DFT results

Compound  Symmetry  Theory  Result
Zn<sub>4</sub>Au<sub>3</sub>CuCa<sub>2</sub>  P-4m2, #115  r²SCAN  DOS at the Fermi level (SOC included) 0.38 per eV per atom
Y10Ge3Sb3  P-62m  r²SCAN  DOS at the Fermi level (SOC included) 0.62 per eV per atom
La2Cu3InSn4  P-4m2  r²SCAN  DOS at the Fermi level (SOC included) 0.14 per eV per atom
TiRe  Pm-3m  r²SCAN  DOS at the Fermi level (SOC included) 0.68 per eV per atom
BiSrAs  P2<sub>1</sub>/m, #11  r2SCAN+rVV10  DOS at the Fermi level (SOC included) 0.39 per eV per atom
Co<sub>2</sub>HfSiB  I4mm, #107  r²SCAN  DOS at the Fermi level (SOC included) 0.47 per eV per atom; cohesive energy per atom with spin-orbit coupling (SOC) 5.85 eV per atom
Sn<sub>2</sub>PtPdBa  P4/nmm, #129  r²SCAN  DOS at the Fermi level (SOC included) 0.50 per eV per atom
ZrYTe<sub>3</sub>  C2/m, #12  r2SCAN+rVV10  DOS at the Fermi level (SOC included) 0.50 per eV per atom
Zn<sub>2</sub>Ir<sub>4</sub>FeZr  P4/mmm, #123  r²SCAN  DOS at the Fermi level (SOC included) 0.21 per eV per atom; cohesive energy per atom with spin-orbit coupling (SOC) 5.31 eV per atom
Sn<sub>3</sub>Sc<sub>4</sub>La<sub>2</sub>O<sub>2</sub>  I4/mmm, #139  r²SCAN  DOS at the Fermi level (SOC included) 0.33 per eV per atom
Cu<sub>4</sub>PtMn  C2/m, #12  r²SCAN  DOS at the Fermi level (SOC included) 0.35 per eV per atom; cohesive energy per atom with spin-orbit coupling (SOC) 4.14 eV per atom
AgPt<sub>5</sub>Ca<sub>6</sub>  Cmmm, #65  r²SCAN  DOS at the Fermi level (SOC included) 0.18 per eV per atom